DFT results

Task: estimate the HSE06+BSE result for CaAlBSnO6 (space group R3, No. 146).
Answer: binding energy of the lowest direct exciton 0.824 eV, energy of the lowest bright exciton 3.911 eV and refractive index at 589 nm with excitons 1.850

Task: estimate the MACE-MPA-0 (machine-learned potential) result for Gd3Cd7 (space group Cmmm, No. 65).
Answer: shear modulus (Hill average) 19.64 GPa, Young's modulus (Hill average) 51.93 GPa, Poisson's ratio (Hill average) 0.322, longitudinal speed of sound in a polycrystal 2.973 km/s, transverse speed of sound in a polycrystal 1.524 km/s and elastic Debye temperature 174.5 K

Q: What does DFT-LDA give for Hf2ZrTiN2 (space group Amm2, No. 38)?
A: The density of states within about 0.4 eV of the Fermi level is 0.498 states/eV per atom.

Task: estimate the r2SCAN with HSE06 band edges result for Mo on As's site in MgZn2(AsO4)2 (space group P21/c) (in the growth that favours it most).
Answer: formation energy with Fermi level at valence band top (charge +1) -2.38 eV, formation energy with Fermi level at valence band top (charge 0) 1.59 eV and formation energy with Fermi level at valence band top (charge -1) 5.86 eV

Q: What does r2SCAN+rVV10 give for C26H26F6N8O6Si (space group P-1, No. 2)?
A: The mean Bader basin volume (Si) is 2.3 Å³, the mean Bader basin volume (C) is 9.8 Å³, the mean Bader basin volume (O) is 17.1 Å³, the mean Bader basin volume (N) is 12.2 Å³, the mean Bader basin volume (H) is 4.9 Å³ and the mean Bader basin volume (F) is 14.4 Å³.

Q: What does r2SCAN+U give for BaPuTi2O6 (space group P4/mmm, No. 123)?
A: The states at the Fermi level per eV per atom of its element (Ba 5d) is 0.035, the states at the Fermi level per eV per atom of its element (Pu 6d) is 0.043, the states at the Fermi level per eV per atom of its element (Pu 5f) is 1.47, the states at the Fermi level per eV per atom of its element (Ti 3d) is 0.81 and the states at the Fermi level per eV per atom of its element (O 2p) is 0.026.

Q: What does r2SCAN+rVV10 give for Mn2Se3S (space group Pm)?
A: The bulk modulus is 36 GPa.

Task: estimate the HSE06 hybrid DFT result for Sm3MnGaS7 (space group P63, No. 173) (remark: 4f levels left out).
Answer: theoretical least direct gap 2.93 eV